Simulation summary

Crystal & Space group & Case & Method & Remark & Result & lab value \\
\hline
Y$_{2}$H$_{2}$O$_{2}$SeS & Pm, #6 & on the lattice of In2H2O2SeS & r²SCAN & - & lowest zone-center optical phonon frequency (negative if imaginary) 39.82 cm⁻¹; one-third of the trace of the high-frequency dielectric tensor 4.367; zero-frequency electronic refractive index (directional average) 2.090 & - \\
Zn3MoO4 & P-4m2 & - & r²SCAN+U & - & formation energy from the elements -1.61 eV atom⁻¹ & - \\
Al2BiSb & I-42d & Bi vacancy, in the growth that favours it most & r²SCAN+rVV10 with HSE06 band edges & further charges may be stable & formation energy with the Fermi level at midgap 3.02 eV & - \\
PbGe$_{4}$S$_{2}$Se$_{3}$ & R3m, #160 & - & PET-OMAD-S (machine-learned potential) & - & average volume per atom 22.0 A^3/atom & - \\
C40 HfSn$_{2}$ & - & - & PBEsol + SOC & - & ω$_{p}$ 4.5 eV; ⟨v_F²⟩^(1/2) 0.64 ×10⁶ m/s; logarithmic average phonon frequency ω$_{log}$ 12 meV; ħω̄_2 14 meV; electron-phonon coupling constant λ times mean square phonon energy 63 meV²; median phonon energy weighted by α²F(ω)/ω 12 meV & - \\
Nb$_{3}$Ru$_{4}$Zn & P4/mmm, #123 & - & r²SCAN & - & incompressibility 245 GPa & - \\
fcc nickel & - & no spin & r²SCAN & - & mass density 9.40 g cm⁻³; atomisation energy per atom 4.51 eV atom⁻¹; DOS(E$_{F}$) 3.418 per eV per atom & Ni (Fm-3m): cohesive energy = 102.8 kcal/mol (298 K); Ni (fcc, Fm-3m): density = 8.8 g/cm³ (298 K) \\
YAg$_{2}$Al$_{2}$ & I4/mmm, #139 & - & r²SCAN & - & Re ε$_{r}$ at 633 nm wavelength -7.1; imaginary part of the dielectric function at 633 nm 7.6 & - \\
Y$_{2}$Ni$_{4}$RhGe$_{3}$ & P$\bar{4}$m2, #115 & - & r²SCAN & - & Re ε$_{r}$ at 633 nm wavelength -4.8; imaginary part of the dielectric function at 633 nm 18 & - \\
film of tetragonal Pd$_{4}$S(100) on rhombohedral KErS$_{2}$(10$\bar{1}$4) & - & - & r²SCAN+rVV10 & - & minimum distance across the interface d$_{min}$ 2.34 Å; dipole potential step across the interface 1.23 eV & - \\
Mg$_{6}$Pd$_{2}$Cu & P$\bar{3}$m1, #164 & - & r²SCAN & - & reflectance trough wavelength 630 nm; dip reflectance 64 % & - \\
aragonite-type lead carbonate & - & - & rVV10 & - & formation energy from the elements -1.50 eV atom⁻¹ & formation enthalpy = -699.2 kJ/mol, or -1.449 eV/atom (cerussite, 298.15 K) \\
DyNi(SO4)(OH)3 & Pnma & - & r²SCAN+U & - & n(Dy 5d) per atom summed over filled states 1.1; dysprosium 5d band centre (filled states only, valence band top at zero) -4.04 eV; n(Ni 3d) per atom summed over filled states 8.2; nickel 3d band centre (filled states only, valence band top at zero) -2.23 eV; n(H 1s) per atom summed over filled states 0.3; hydrogen 1s band centre (filled states only, valence band top at zero) -6.13 eV & - \\
Hf$_{2}$Sb$_{3}$Te & Cm, #8 & - & r²SCAN+rVV10 & - & CIELAB lightness L* 75; CIE 1976 a* coordinate -3; b* 1; chroma C* 4 & - \\
a-Si$_{23.1}$Zn$_{8.3}$Zr$_{4.7}$O$_{63.9}$ & - & - & r²SCAN & a learned potential made the glass & ε$_{s}$ 6.546 & - \\
ordered Cd$_{0.2}$Hg$_{0.8}$Se & I$\bar{4}$, #82 & - & DFT-LDA & without LO-TO splitting & maximum zone-center phonon frequency (no LO-TO splitting) 208 cm⁻¹ & - \\
HfScCu2Si2 & P21/m & - & GGA-PBEsol & - & formation energy from the elements -0.68 eV atom⁻¹ & - \\
NbWRhAl & P4mm, #99 & - & r²SCAN & - & formation energy from the elements -0.30 eV atom⁻¹ & - \\
NaZn$_{2}$(SO$_{3}$)$_{2}$(OH)·H$_{2}$O & P$\bar{1}$, #2 & - & r²SCAN+rVV10 & - & G-modulus 23.8 GPa; Young modulus 62.1 GPa; Poisson's ratio (μ) 0.31; mass density 3.34 g cm⁻³; bulk modulus of elasticity 47.6 GPa; universal elastic anisotropy (A$_{U}$) 1.2 & - \\
nickel rhodite (0 0 1) & Imma, #74 & on: cation & r²SCAN+U & - & adsorption energy of CO at a cation site -2.18 eV; adsorption energy of H$_{2}$O at a cation site -1.33 eV; adsorption energy difference (CO minus H$_{2}$O) at a metal or metalloid cation site -0.85 eV & - \\
LaPd$_{2}$In & Pmma, #51 & - & r²SCAN & - & unscreened Drude plasma energy 4.28 eV; lowest bare plasma energy over all polarisations 3.65 eV; lowest plasmon excitation energy 10.49 eV; localised surface plasmon Q factor (−ε$_{1}$/ε$_{2}$) for 633 nm light 0.12; solar absorptance α$_{s}$ (opaque) 42 %; luminous transmittance T$_{lum}$ for a 10 nm thin film 29 % & - \\
lithium cyanamide & I4/mmm, #139 & N$_{\mathrm{i}}$ & r²SCAN with HSE06 band edges & - & ZPL energy for hole capture by the 0 charge state 2.61 eV; Franck–Condon shift for hole capture at charge 0 0.92 eV; mean phonon energy ħω for hole capture at q = 0 137 meV; S (Huang–Rhys, lower bound) for h⁺ capture at q = 0 6.7; classical barrier ΔE$_{b}$ for non-radiative hole capture in the 0 charge state 0.78 eV; photoluminescence peak energy for radiative recombination of a valence-band hole with the defect in charge state 0 1.69 eV & - \\
Ti$_{2}$Mn$_{3}$Ge & P6$_{3}$/mmc, #194 & - & r²SCAN & - & G-modulus 92 GPa; Young modulus 209 GPa & - \\
RhSb2 & Pnnm & - & r²SCAN & metallic, and in good metals electrons carry most of the heat & B/G 1.80; longitudinal sound velocity 4.77 km/s; transverse elastic wave velocity v$_{t}$ 2.69 km/s; mean sound speed 2.99 km/s; T$_{Debye}$ 317 K; minimal lattice thermal conductivity (k$_{min}$) 0.71 W m-1 K-1 & - \\